First-principles data

formula, symmetry, theory, result
Cr2MnC2 (chromium manganese carbide), "Cmcm, #63", DFT (r2SCAN), single-crystal elastic constant C11 513 GPa; single-crystal elastic constant C12 107 GPa; single-crystal elastic constant C13 114 GPa; single-crystal elastic constant C22 422 GPa; single-crystal elastic constant C23 143 GPa; single-crystal elastic constant C33 343 GPa
SrPdGe, P21/c, DFT (r2SCAN), single-crystal elastic constant C46 -1.2 GPa
Mo5Re24, I-43m, DFT (r2SCAN), single-crystal elastic constant C11 523 GPa; single-crystal elastic constant C12 278 GPa; single-crystal elastic constant C44 80.9 GPa
Ba2MgAl2As4 (barium magnesium aluminum arsenide), "C2/m, #12", r²SCAN+rVV10, single-crystal elastic constant C11 72.4 GPa; single-crystal elastic constant C12 22.9 GPa; single-crystal elastic constant C13 31.5 GPa; single-crystal elastic constant C22 121 GPa; single-crystal elastic constant C23 29.6 GPa; single-crystal elastic constant C33 106 GPa
Ag6RuF12 (silver ruthenium fluoride), "R-3, #148", DFT (r2SCAN), single-crystal elastic constant C11 67.5 GPa; single-crystal elastic constant C12 50.6 GPa; single-crystal elastic constant C13 37.4 GPa; single-crystal elastic constant C33 62.5 GPa; single-crystal elastic constant C44 6.4 GPa; single-crystal elastic constant C14 0.7 GPa
Y6Ru5Rh, Immm, DFT (r2SCAN), single-crystal elastic constant C11 182 GPa; single-crystal elastic constant C12 70.8 GPa; single-crystal elastic constant C13 103 GPa; single-crystal elastic constant C22 216 GPa; single-crystal elastic constant C23 70.0 GPa; single-crystal elastic constant C33 184 GPa
Ti3Te (titanium telluride), "P21/m, #11", DFT (r2SCAN), single-crystal elastic constant C46 -4.9 GPa
Pd5Al3, Pbam, DFT (r2SCAN), single-crystal elastic constant C44 61.2 GPa; single-crystal elastic constant C55 62.5 GPa; single-crystal elastic constant C66 31.3 GPa
BaSr2Ag2Sn2, R-3m, DFT (r2SCAN), single-crystal elastic constant C11 77.6 GPa; single-crystal elastic constant C12 24.0 GPa; single-crystal elastic constant C13 16.8 GPa; single-crystal elastic constant C33 36.8 GPa; single-crystal elastic constant C44 18.5 GPa; single-crystal elastic constant C14 0.6 GPa
ordered ZrGe0.5Si0.5, "P21/m, #11", DFT (r2SCAN), single-crystal elastic constant C46 27.2 GPa
Mn1 O8 P2 W1, "P21/m, #11", r²SCAN+U, single-crystal elastic constant C44 34.6 GPa; single-crystal elastic constant C55 34.1 GPa; single-crystal elastic constant C66 23.0 GPa; single-crystal elastic constant C15 5.9 GPa; single-crystal elastic constant C25 9.1 GPa; single-crystal elastic constant C35 13.9 GPa
Cu3Ag intermetallic, "P-1, #2", DFT (r2SCAN), single-crystal elastic constant C45 -16.4 GPa; single-crystal elastic constant C46 -8.8 GPa; single-crystal elastic constant C56 8.6 GPa